Simulation summary

[PET-OMat, harmonic, on a structure that the potential relaxed and DFT didn't] Mg₂IrO₄ [C2/m, no. 12]: ω_upper/ω_lower of the lowest phonon gap (MLIP, 1 if none) = 1, vibrational zero-point energy calculated with a machine learning force field = 71.2 meV/atom, vibrational entropy at 298 K from a machine-learning potential = 112.7 J/(mol K)
[PET-MAD, harmonic, on a structure that the potential relaxed and DFT didn't] BiAlSe₂F₄ [P1, no. 1]: ω_upper/ω_lower of the lowest phonon gap (MLIP, 1 if none) = 1.03, vibrational zero-point energy calculated with a machine learning force field = 48.0 meV/atom, vibrational entropy at 298 K from a machine-learning potential = 235.2 J/(mol K)
[a learned potential, harmonic, on a structure that the potential relaxed and DFT didn't] TaTc [Pm3̄m, no. 221]: ω_upper/ω_lower of the lowest phonon gap (MLIP, 1 if none) = 1, vibrational zero-point energy calculated with a machine learning force field = 34.3 meV/atom, vibrational entropy at 298 K from a machine-learning potential = 60.0 J/(mol K)
[PET-MAD, harmonic, on a structure that the potential relaxed and DFT didn't] ordered NiSb₀.₅P₀.₅ [Pnma, no. 62]: ω_upper/ω_lower of the lowest phonon gap (MLIP, 1 if none) = 1.04, vibrational zero-point energy calculated with a machine learning force field = 36.1 meV/atom, vibrational entropy at 298 K from a machine-learning potential = 60.8 J/(mol K)
[PET-MAD, harmonic, on a structure that the potential relaxed and DFT didn't] La₂Zn₃P₄ [Pmn2₁, no. 31]: ω_upper/ω_lower of the lowest phonon gap (MLIP, 1 if none) = 1.03, vibrational zero-point energy calculated with a machine learning force field = 33.0 meV/atom, vibrational entropy at 298 K from a machine-learning potential = 300.6 J/(mol K)
[a learned potential, harmonic, on a structure that the potential relaxed and DFT didn't] Ta₅CuGe₃ [P6₃/mcm, no. 193], element: Ge: ω_upper/ω_lower of the lowest phonon gap (MLIP, 1 if none) = 1, vibrational zero-point energy calculated with a machine learning force field = 30.1 meV/atom, vibrational entropy at 298 K from a machine-learning potential = 306.0 J/(mol K), average vibrational frequency of Ge from a machine-learning potential = 200 cm-1, one-dimensional root-mean-square displacement of germanium at 298 K (MLIP) = 0.065 angstrom
[PET-OMat, harmonic, on a structure that the potential relaxed and DFT didn't] Sr₃Cu₂O₄ [Cmcm, no. 63]: ω_upper/ω_lower of the lowest phonon gap (MLIP, 1 if none) = 1.01, vibrational zero-point energy calculated with a machine learning force field = 41.4 meV/atom, vibrational entropy at 298 K from a machine-learning potential = 253.8 J/(mol K)
[PET-OMat, harmonic, on a structure that the potential relaxed and DFT didn't] MnGeS₃ [C222₁, no. 20]: ω_upper/ω_lower of the lowest phonon gap (MLIP, 1 if none) = 1.09, vibrational zero-point energy calculated with a machine learning force field = 39.2 meV/atom, vibrational entropy at 298 K from a machine-learning potential = 152.5 J/(mol K)
[PET-MAD, harmonic, on a structure that the potential relaxed and DFT didn't] Zr₃O₂ [Cmc2₁, no. 36]: ω_upper/ω_lower of the lowest phonon gap (MLIP, 1 if none) = 1.04, vibrational zero-point energy calculated with a machine learning force field = 50.7 meV/atom, vibrational entropy at 298 K from a machine-learning potential = 114.5 J/(mol K)
[PET-MAD, harmonic, on a structure that the potential relaxed and DFT didn't] SrNb₂O₅ [Cmmm, no. 65]: ω_upper/ω_lower of the lowest phonon gap (MLIP, 1 if none) = 1, vibrational zero-point energy calculated with a machine learning force field = 57.4 meV/atom, vibrational entropy at 298 K from a machine-learning potential = 180.8 J/(mol K)
[PET-MAD, harmonic, on a structure that the potential relaxed and DFT didn't] LaAlSiS₅ [P2₁/c, no. 14]: ω_upper/ω_lower of the lowest phonon gap (MLIP, 1 if none) = 1.02, vibrational zero-point energy calculated with a machine learning force field = 46.2 meV/atom, vibrational entropy at 298 K from a machine-learning potential = 218.4 J/(mol K)
[PET-MAD, harmonic, on a structure that the potential relaxed and DFT didn't] SrZn₂AsP [Pnma, no. 62]: ω_upper/ω_lower of the lowest phonon gap (MLIP, 1 if none) = 1.03, vibrational zero-point energy calculated with a machine learning force field = 28.8 meV/atom, vibrational entropy at 298 K from a machine-learning potential = 181.0 J/(mol K)
[PET-OMat, harmonic, on a structure that the potential relaxed and DFT didn't] LiGdHfO4 [Pnnm]: ω_upper/ω_lower of the lowest phonon gap (MLIP, 1 if none) = 1, vibrational zero-point energy calculated with a machine learning force field = 61.4 meV/atom, vibrational entropy at 298 K from a machine-learning potential = 145.6 J/(mol K)
[PET-MAD, harmonic, on a structure that the potential relaxed and DFT didn't] calcium zirconium selenide (CaZrSe3) [P2/m, no. 10]: ω_upper/ω_lower of the lowest phonon gap (MLIP, 1 if none) = 1, vibrational zero-point energy calculated with a machine learning force field = 27.0 meV/atom, vibrational entropy at 298 K from a machine-learning potential = 184.0 J/(mol K)
[PET-OMat, harmonic, on a structure that the potential relaxed and DFT didn't] MnTi₂GeO₆ [P3̄, no. 147]: ω_upper/ω_lower of the lowest phonon gap (MLIP, 1 if none) = 1, vibrational zero-point energy calculated with a machine learning force field = 63.1 meV/atom, vibrational entropy at 298 K from a machine-learning potential = 193 J/(mol K)
[PET-MAD, harmonic, on a structure that the potential relaxed and DFT didn't] Sn₂NbSiS₆ [P1, no. 1]: ω_upper/ω_lower of the lowest phonon gap (MLIP, 1 if none) = 1.02, vibrational zero-point energy calculated with a machine learning force field = 39.8 meV/atom, vibrational entropy at 298 K from a machine-learning potential = 320 J/(mol K)
[a learned potential, harmonic, on a structure that the potential relaxed and DFT didn't] Bi₁₅SbO₂₄ [P1, no. 1]: ω_upper/ω_lower of the lowest phonon gap (MLIP, 1 if none) = 1.02, vibrational zero-point energy calculated with a machine learning force field = 52.2 meV/atom, vibrational entropy at 298 K from a machine-learning potential = 1124 J/(mol K)
[a learned potential, harmonic, on a structure that the potential relaxed and DFT didn't] STGS (Sr3Ga3TaSi2O14) [P321, no. 150]: ω_upper/ω_lower of the lowest phonon gap (MLIP, 1 if none) = 1.03, vibrational zero-point energy calculated with a machine learning force field = 75.1 meV/atom, vibrational entropy at 298 K from a machine-learning potential = 448 J/(mol K)
[PET-MAD, harmonic, on a structure that the potential relaxed and DFT didn't] W₅AuBi [P3m1, no. 156]: ω_upper/ω_lower of the lowest phonon gap (MLIP, 1 if none) = 1, vibrational zero-point energy calculated with a machine learning force field = 23.7 meV/atom, vibrational entropy at 298 K from a machine-learning potential = 280.0 J/(mol K)
[PET-MAD, harmonic, on a structure that the potential relaxed and DFT didn't] HfTi₂N₄ [C2/m, no. 12]: ω_upper/ω_lower of the lowest phonon gap (MLIP, 1 if none) = 1, vibrational zero-point energy calculated with a machine learning force field = 78.3 meV/atom, vibrational entropy at 298 K from a machine-learning potential = 109.9 J/(mol K)
[a learned potential, harmonic, on a structure that the potential relaxed and DFT didn't] Si₅As₆H₂ [I4̄3m, no. 217]: ω_upper/ω_lower of the lowest phonon gap (MLIP, 1 if none) = 1.07, vibrational zero-point energy calculated with a machine learning force field = 70.4 meV/atom, vibrational entropy at 298 K from a machine-learning potential = 313 J/(mol K)
[PET-OMat, harmonic, on a structure that the potential relaxed and DFT didn't] TmWO3(PO4) [P21]: ω_upper/ω_lower of the lowest phonon gap (MLIP, 1 if none) = 1.02, vibrational zero-point energy calculated with a machine learning force field = 80.4 meV/atom, vibrational entropy at 298 K from a machine-learning potential = 186 J/(mol K)
[PET-OMat, harmonic, on a structure that the potential relaxed and DFT didn't] Ti₂AuGa [Cmcm, no. 63]: ω_upper/ω_lower of the lowest phonon gap (MLIP, 1 if none) = 1, vibrational zero-point energy calculated with a machine learning force field = 28.5 meV/atom, vibrational entropy at 298 K from a machine-learning potential = 142.8 J/(mol K)
[PET-MAD, harmonic, on a structure that the potential relaxed and DFT didn't] La₃Rh₂Pt [P6₃/mmc, no. 194], at: M: ω_upper/ω_lower of the lowest phonon gap (MLIP, 1 if none) = 1, vibrational zero-point energy calculated with a machine learning force field = 18.3 meV/atom, vibrational entropy at 298 K from a machine-learning potential = 270.6 J/(mol K), lowest phonon frequency at the M point from a machine-learning potential (negative if imaginary) = 54 cm-1
[a learned potential, harmonic, on a structure that the potential relaxed and DFT didn't] LaAg6Cd5 [I41/a], element: La: ω_upper/ω_lower of the lowest phonon gap (MLIP, 1 if none) = 1, vibrational zero-point energy calculated with a machine learning force field = 18.7 meV/atom, vibrational entropy at 298 K from a machine-learning potential = 550 J/(mol K), average vibrational frequency of La from a machine-learning potential = 72 cm-1, one-dimensional root-mean-square displacement of lanthanum at 298 K (MLIP) = 0.118 angstrom
[PET-MAD, harmonic, on a structure that the potential relaxed and DFT didn't] GaSi3 [P-3]: ω_upper/ω_lower of the lowest phonon gap (MLIP, 1 if none) = 1, vibrational zero-point energy calculated with a machine learning force field = 52.0 meV/atom, vibrational entropy at 298 K from a machine-learning potential = 100.4 J/(mol K)